Simulation summary

formula	space group	expt.	method	result
RbCrSnCl6	P312	-	r2SCAN+U+rVV10	energy above hull 72 meV/atom; density 2.82 g/cm³; formation energy with spin-orbit coupling -1.475 eV/atom
La7ScAl8O24	Pm-3m	-	DFT (r2SCAN)	energy above hull 65 meV/atom; cohesive energy 6.76 eV/atom; density 6.28 g/cm³
KHg2RuCl8	P-1, triclinic	-	r2SCAN+rVV10	energy above hull 18 meV/atom; cohesive energy 2.71 eV/atom; density 4.24 g/cm³; formation energy with spin-orbit coupling -1.071 eV/atom
antifluorite Li<sub>2</sub>Se	-	cohesive energy 3.34 eV per atom (heats of formation), density 2.91 g/cm³	DFT (r2SCAN)	energy above hull 0.0 meV/atom; cohesive energy 3.32 eV/atom; density 2.88 g/cm³
monoclinic Cr<sub>2</sub>Te<sub>4</sub>O<sub>11</sub>	P2<sub>1</sub>/c	-	r2SCAN+U	energy above hull 0.0 meV/atom; density 5.10 g/cm³; formation energy with spin-orbit coupling -1.509 eV/atom
monoclinic C<sub>6</sub>H<sub>4</sub>BrCu<sub>2</sub>N<sub>5</sub>	Cc	-	r2SCAN+rVV10	energy above hull 268 meV/atom; cohesive energy 4.90 eV/atom; density 2.91 g/cm³
orthorhombic Lu<sub>2</sub>O<sub>2</sub>(CO<sub>3</sub>)	Fmm2	-	DFT (r2SCAN)	energy above hull 30 meV/atom; cohesive energy 6.78 eV/atom; density 7.94 g/cm³
monoclinic Na<sub>3</sub>PaGe<sub>2</sub>Se<sub>6</sub>	C2/m	-	r2SCAN+rVV10	energy above hull 19 meV/atom; cohesive energy 3.96 eV/atom; density 5.20 g/cm³; formation energy with spin-orbit coupling -1.085 eV/atom